Computed values

Nb3CoAl3Ge2 [P-62m] was studied in r2SCAN, where its electron occupation of the 4s subshell per germanium atom equals 1.1, its germanium 4s band centre (filled states only, Fermi level at zero) equals -10.01 eV, its electron occupation of the 4p subshell per germanium atom equals 2.9 and its germanium 4p band centre (filled states only, Fermi level at zero) equals -4.07 eV. Within B1WC, ordered Cs$_{0.5}$K$_{1.5}$Se [P$\bar{4}$m2] is found to have a calculated direct band gap of 2.935 eV.